Mn2(OH)2BrCl [P3m1] | r2SCAN+U+rVV10 | hull distance: 23 meV atom⁻¹ | crystallographic density D_x: 3.84 g/cm^3
Ca5CuO6 [C2/m] | r2SCAN meta-GGA | hull distance: 94 meV atom⁻¹ | E_coh: 5.34 eV per atom | crystallographic density D_x: 3.81 g/cm^3